Computed values

Measurements on TiB (Pnma) find a formation enthalpy of -38.3 kcal/mol (298 K, high-temperature equilibrium). With revPBE+D3, we obtain for TiB [Pnma] a heat of formation of -0.9 eV atom⁻¹.